DFT results

orthorhombic FeNiB₂ (space group #38)
functional: DFT (r2SCAN)
average volume per atom: 8.0 Å^3/atom

tetragonal Rb₄TeBr₂ (space group #139)
functional: DFT (r2SCAN)
density ρ: 3.48 g cm⁻³
energy above the convex hull of competing phases: 31 meV per atom
crystal binding energy relative to isolated atoms: 2.75 eV/atom